DFT results

We ran DFT (r2SCAN) on hexagonal Y₃Pd₂Au₃ in P6̄2m, no. 189 and found that its bulk elastic modulus is 99 GPa.
When trigonal ordered NbTe₀.₅Se₁.₅ in P3m1, no. 156 is calculated with r²SCAN+rVV10, the bulk elastic modulus is 42 GPa.
We ran r²SCAN+U on ZnV4(PO4)6 in P-1 and found that its bulk elastic modulus is 106 GPa.
We ran DFT (r2SCAN) on Sc4CuZn2Ga in R-3m and found that its bulk elastic modulus is 86 GPa.